Simulation summary

Q: What does GGA-PBEsol give for SrInGe [#12]?
A: The conventional cell volume is 313.7 Å³ and the number of atoms in the cell is 12.

Q: What does r2SCAN+rVV10 give for cubic gallium monophosphide?
A: The conventional cell volume (Z = 4) is 160.6 Å³.

Task: estimate the MACE-MPA-0 (machine-learned potential) result for CsKRb2Na4Te4 [#107].
Answer: conventional cell volume 911.3 Å³ and number of formula units Z 2

Task: estimate the r²SCAN result for Ta4HfB6 [#10].
Answer: conventional cell volume (11 atoms) 119.5 Å³

Q: What does r²SCAN give for BaMn2N3 [#63]?
A: The conventional cell volume (24 atoms) is 373.2 Å³ and the volume per atom is 15.55 Å³.

Task: estimate the HSE result for PdRuSi2 [#99].
Answer: conventional cell volume 53.81 Å³ and number of formula units Z 1

Task: estimate the GGA-PBEsol result for Y2HfZrO7 [#8].
Answer: conventional cell volume (22 atoms) 351.3 Å³ and volume per atom 15.97 Å³

Q: What does r2SCAN+rVV10+SOC give for WAl2 [#63]?
A: The conventional cell volume is 179.0 Å³ and the number of formula units Z is 4.

Task: estimate the SevenNet-l3i5 (machine-learned potential) result for ordered Sn0.25Si0.75O2 [#12].
Answer: conventional cell volume (24 atoms) 216.3 Å³

Q: What does r2SCAN+D3(BJ) give for xenon [#225]?
A: The conventional cell volume is 245.0 Å³, the number of atoms in the cell is 4 and the volume per atom is 61.24 Å³.

Q: What does optB86b-vdW give for ordered ZnGa0.5Al1.5 [#63]?
A: The conventional cell volume is 389.3 Å³ and the number of atoms in the cell is 24.

Q: What does BLYP give for Hf2N [R-3m]?
A: The conventional cell volume (hexagonal axes, Z = 3) is 144.9 Å³.

Q: What does r²SCAN give for YAuGa [#187]?
A: The conventional cell volume (6 atoms) is 124.4 Å³ and the volume per atom is 20.74 Å³.

Q: What does GGA-PBE give for AlB2-type yttrium diboride [#191]?
A: The conventional cell volume (Z = 1) is 36.26 Å³.

Task: estimate the PBE+D3(BJ) result for Hf2SSe2Te [Cm].
Answer: conventional cell volume (12 atoms) 301.6 Å³ and volume per atom 25.14 Å³

Q: What does r²SCAN give for La2NpO6 [#12]?
A: The conventional cell volume (18 atoms) is 259.4 Å³ and the volume per atom is 14.41 Å³.

Task: estimate the r²SCAN result for lithium zirconium nitride [#164].
Answer: conventional cell volume (Z = 1) 50.50 Å³

Q: What does r2SCAN+rVV10 give for CuSiO2F2 [#74]?
A: The conventional cell volume is 289.9 Å³ and the number of formula units Z is 4.

Q: What does r²SCAN give for Mg5Pd6Ag4Si16 [#216]?
A: The conventional cell volume (124 atoms) is 2046 Å³.

Task: estimate the MACE-MPA-0 (machine-learned potential) result for SrSnSb2O8 [C2/m].
Answer: conventional cell volume 387.0 Å³ and number of formula units Z 2

Q: What does GGA-PBEsol give for CaZnSe2 [#156]?
A: The conventional cell volume (Z = 1) is 111.5 Å³.

Q: What does GGA-PBEsol give for CaBi2 [Cmcm]?
A: The conventional cell volume (Z = 4) is 358.2 Å³ and the volume per atom is 29.85 Å³.

Q: What does vdW-DF-C09 give for wurtzite InP [P63mc]?
A: The conventional cell volume is 104.2 Å³, the number of formula units Z is 2 and the volume per atom is 26.04 Å³.

Task: estimate the HSE result for LaY2Cu [#99].
Answer: conventional cell volume 117.1 Å³, number of atoms in the cell 4 and volume per atom 29.27 Å³